DFT results

DFT-PBEsol run on Ta-W compound Ta5W2 in R-3m, no. 166, W_Ta[0] (next to 7 Ta and 1 W), 28-atom cell finished: average DOS within approximately ±0.4 eV of the Fermi level = 0.910 states/eV per atom
r²SCAN+rVV10 run on ferrous chloride, atomically thin sheet, two layers, parallel, Cl over a deeper Cl finished: work function Φ = 5.4 eV
DFT (r2SCAN) run on YNi2As2 (yttrium nickel arsenide) in I4/mmm, no. 139 finished: mean interband ε″ (800–2500 nm) = 34
r²SCAN+rVV10 run on MnHf3Se8 in R-3m finished: Mn 3d projected DOS at the Fermi level (states/eV per Mn atom) = 0.20, Hf 5d projected DOS at the Fermi level (states/eV per Hf atom) = 0.037, Se 4p projected DOS at the Fermi level (states/eV per Se atom) = 0.19
DFT-PBEsol run on dipotassium diselenide in P6_3/mmc, no. 194 (remark: doubtful) finished: ε∞ (isotropic average) = 4.401, isotropically averaged refractive index n(λ → ∞) = 2.098
DFT (r2SCAN) run on In7IrVO8 (indium iridium vanadium oxide) in F-43m, no. 216 finished: mean Bader atomic volume of indium = 16.9 Å³, mean Bader atomic volume of iridium = 25.8 Å³, mean Bader atomic volume of vanadium = 8.3 Å³, mean Bader atomic volume of oxygen = 14.0 Å³
r²SCAN+rVV10 run on ordered Mg0.5Cd0.5Se in Cm, no. 8 finished: bulk modulus B0 = 52 GPa
r²SCAN+rVV10 run on LiPtGa2 in Fm-3m finished: E_f = -0.7 eV atom⁻¹